First-principles data

compound & space group & case & functional & remark & result \\
\hline
MgHf3Mn2 & P4/mmm & - & r2SCAN & - & orbital-resolved DOS at E$_{F}$ for Hf 5d (eV⁻¹ per Hf atom) 0.22; orbital-resolved DOS at E$_{F}$ for Mn 3d (eV⁻¹ per Mn atom) 0.23 \\
L-cysteine form I (C$_{3}$H$_{7}$NO$_{2}$S) & - & - & r2SCAN+rVV10 & - & average atomic basin volume of carbon from Bader analysis 6.7 Å3; average atomic basin volume of hydrogen from Bader analysis 4.5 Å3; average atomic basin volume of oxygen from Bader analysis 17.6 Å3; average atomic basin volume of nitrogen from Bader analysis 12.7 Å3; average atomic basin volume of sulfur from Bader analysis 27.0 Å3 \\
La$_{4}$Bi$_{2}$S$_{9}$ & Pnma, #62 & S-on-Bi antisite (SBi), 4c lattice site at (0.06, 0.25, 0.57) in reduced coordinates & r2SCAN+rVV10 with HSE06 band edges & - & charge-state transition level (1+/1-) referenced to the VBM 0.69 eV; charge-state transition level (1+/1-) under the CBM 1.01 eV \\
Mg$_{5}$In & Cmmm, #65 & - & r2SCAN & - & Re ε$_{r}$ at 633 nm wavelength -31; Im(ε) at 633 nm 13 \\
interface between crystalline Ag$_{3}$Ta and a-ZrO$_{2}$, interfacial oxygen 7 nm⁻² & - & - & r2SCAN & a learned potential made the glass; this method failed its lab check & effective work function of the metal on the dielectric 4.754 eV \\
Sc$_{3}$InO$_{2}$(001) slab & Pmmn, #59 & - & r2SCAN & - & surface energy σ 1.1 J m⁻² \\
TiV2Au & P42/mmc & - & r2SCAN & - & Re ε$_{r}$ at 633 nm wavelength -1.2; Im(ε) at 633 nm 28 \\
BaBi$_{2}$ & P2$_{1}$/m, #11 & - & r2SCAN+rVV10 & metallic, and in good metals electrons carry most of the heat & Pugh ratio (K/G) 1.70; P-wave velocity V$_{P}$ 2.62 km/s; shear-wave speed c$_{s}$ 1.50 km/s; Debye sound velocity v$_{D}$ 1.67 km/s; Debye temperature T$_{D}$ 149 K; κ$_{L}$,min 0.28 W/mK \\
LaAlWO$_{6}$ & P312, #149 & - & HSE06+BSE & doubtful & electron–hole binding energy of the lowest direct excitonic state 0.813 eV; energy of the first bright exciton 3.919 eV; index of refraction at 589 nm (excitons included) 2.177 \\
Ba$_{3}$Cr$_{2}$O$_{7}$ & P$\bar{1}$, #2 & - & r2SCAN+U & - & elastic stiffness C24 3.5 GPa; elastic stiffness C25 -0.1 GPa; elastic stiffness C26 5.1 GPa; elastic stiffness C34 -1.9 GPa; elastic stiffness C35 0.4 GPa; elastic stiffness C36 0.5 GPa \\
B19′ ZrCu & - & - & r2SCAN & - & elastic stiffness C44 64.9 GPa; elastic stiffness C55 23.5 GPa; elastic stiffness C66 55.9 GPa; elastic stiffness C15 -10.7 GPa; elastic stiffness C25 -10.9 GPa; elastic stiffness C35 22.1 GPa \\
Pt$_{5}$AgGe & P4/mmm, #123 & - & r2SCAN & - & silver electric field gradient (V$_{zz}$) 0.82 ×10²¹ V/m²; EFG asymmetry parameter η at the Ag site 0.00; germanium electric field gradient (V$_{zz}$) -0.77 ×10²¹ V/m²; EFG asymmetry parameter η at the Ge site 0.00; Ge NQCC (absolute value) 3.65 MHz; highest NQR transition frequency for Ge 0.608 MHz \\
CaAu$_{2}$Zn$_{5}$ & Immm, #71 & - & r2SCAN & - & width of the hyperbolic frequency range 0.00 eV; mean ε2 over 800–2500 nm (interband only, no Drude term) 49 \\
Zr3Zn2Al & P4/mmm & - & r2SCAN & - & elastic shear modulus 38.0 GPa; elastic modulus 102 GPa; negative ratio of transverse to axial strain 0.34; theoretical density 6.42 g cm⁻³; inverse volume compressibility 108 GPa; universal anisotropy index A^U 4.9 \\
PbS (100) on top of InGaO$_{3}$ (11$\bar{2}$0) & - & - & r2SCAN+rVV10 with HSE06 band edges & - & VBO (film relative to the substrate) 2.61 eV \\
cubic perovskite CsCaF$_{3}$ & - & Cs vacancy (VCs), at the chemical potential limit most favorable to the defect & r2SCAN with HSE06 band edges & further charges may be stable & defect formation energy at the valence band maximum (q = +1) 2.53 eV; defect formation energy at the valence band maximum (q = 0) 1.60 eV; defect formation energy at the valence band maximum (q = -1) 3.55 eV \\
Rb$_{2}$AuBr$_{2}$Cl$_{2}$ & P$\bar{1}$, #2 & - & r2SCAN+rVV10 & - & valence-band separation E$_{v1}$ − E$_{v2}$ within the VBM spin channel 1.21 eV \\
Ba$_{4}$Sb$_{2}$O$_{9}$ & P6$_{3}$/m, #176 & - & r2SCAN & - & E$_{b}$ (hydrogenic donor) 42.4 meV; orbit radius of a donor electron in the hydrogenic model 11.5 Å; static permittivity ε$_{s}$ in the screened Coulomb potential of a point charge 15.0 \\
MgW$_{x}$Mo$_{1-x}$O$_{4}$ (x = 0.75) & P2/c, #13 & chemically disordered alloy & HSE06 & - & computed band gap with SOC 4.34 eV; computed direct gap E$_{g}$^dir 4.39 eV; computed bowing constant of the band gap 1.61 eV \\
Ag4Ti2SeSTe4 & #8 & - & r2SCAN & - & mean separation ⟨d⟩ between selenium and its 4 closest neighbors 2.571 Å; mean separation ⟨d⟩ between sulfur and its 4 closest neighbors 2.462 Å \\
Bi$_{25}$GaO$_{39}$ & P1, #1 & Si dopant on a Ga site (SiGa), at the chemical potential limit most favorable to the defect & r2SCAN with HSE06 band edges & - & defect formation energy at the valence band maximum (q = +1) -2.01 eV; defect formation energy at the valence band maximum (q = -1) 4.13 eV \\
amorphous Sb15Te56S20Se9 & - & - & r2SCAN+rVV10 & a learned potential made the glass; this method failed its lab check; its conductivities tend to be low & Allen–Feldman (AF) thermal conductivity at T = 300 K 0.143 W/mK; thermal diffusivity κ/(ρc) at 300 K 0.118 mm²/s \\
amorphous AlN & - & Ge dopant on an Al site (GeAl), site average & HSE06 & this method failed its lab check in oxides; a learned potential made the glass & effective correlation energy U for charge state 0 -0.42 eV \\
Cr2Mn & P-3m1 & (0001) surface, 12.2 Å film & HISS & doubtful & N(E) within ~0.2 eV of E$_{F}$ 0.536 states/eV per atom \\